Simulation summary

Al$_{0.43}$Na$_{0.29}$Si$_{0.28}$O$_{1.35}$ glass
functional: r2SCAN+rVV10
remark: a learned potential made the glass
S$_{vib}$(300 K): 2.01 k_B per atom
zero-point vibrational energy: 87.7 meV/atom